Computed values

## C10H10Na2O8S2 in P2_1/c, no. 14
r²SCAN+rVV10 results
nearest-neighbour H–O distance: 0.97 Å
nearest-neighbour H–C distance: 1.08 Å
C–C nearest-neighbor distance: 1.37 Å
nearest-neighbour O–S distance: 1.45 Å
nearest-neighbour Na–O distance: 2.29 Å

## C10H12AgF4N2NbO3 in Cmme
r²SCAN+rVV10 results
nearest-neighbour O–H distance: 0.96 Å
nearest-neighbour C–H distance: 1.08 Å
nearest-neighbour C–N distance: 1.34 Å
C–C nearest-neighbor distance: 1.38 Å
nearest-neighbour Nb–O distance: 1.79 Å
nearest-neighbour H–F distance: 1.81 Å